Calculated properties

CaCu2F9 in P321, (01-12) surface, ending in CuF2 over F by DFT-r2SCAN (remark: The electron affinity lies outside the usual range, so it may be wrong) => azimuthally averaged tensile surface stress -0.4 N/m
anglesite (PbSO4) in Pnma, (101) surface plane, terminated by Pb over 2 O by DFT-r2SCAN => azimuthally averaged tensile surface stress 0.2 N/m
L21 PrAu2In, (110) surface plane, terminated by PrAu2In over PrAu2In by DFT-r2SCAN => azimuthally averaged tensile surface stress 1.9 N/m
tetragonal Zr4NiP in P4/mcc, (101) surface plane, terminated by 2 Zr over NiP by DFT-r2SCAN => azimuthally averaged tensile surface stress 2.1 N/m
hexagonal LaPt3Al2 in P6/mmm, (10-10) surface plane, terminated by half a plane of LaPt over Al by DFT-r2SCAN => azimuthally averaged tensile surface stress 2.0 N/m
monoclinic Mg8AgZn2 in C2/m, (100) surface plane, terminated by MgZn over Mg by DFT-r2SCAN => azimuthally averaged tensile surface stress 0.5 N/m
orthorhombic ScMg3Au2 in Pmc21, (010) surface plane, terminated by Mg over Au by DFT-r2SCAN => azimuthally averaged tensile surface stress -0.7 N/m
hexagonal Ni2Ga in P63/mmc, (11-20) surface plane, terminated by Ni2Ga over Ni2Ga by DFT-r2SCAN => azimuthally averaged tensile surface stress 4.0 N/m